Computed values

We ran DFT (r2SCAN) on triclinic BaAg2ZnF8 (space group P-1, #2) and found that its magnetic moment is 0.00 μB/formula unit. We ran PBE+U on RbMn4F13 (space group I-4) (remark: another spin order may be lower) and found that its magnetic moment is 16.00 μB/formula unit. We ran HSE06+D3 on orthorhombic SbF3 (space group Ama2, #40) and found that its magnetic moment is 0.00 μB/formula unit. When MnPb8O (space group Cm) is calculated with DFT (r2SCAN), the magnetic moment is 0.00 μB/formula unit.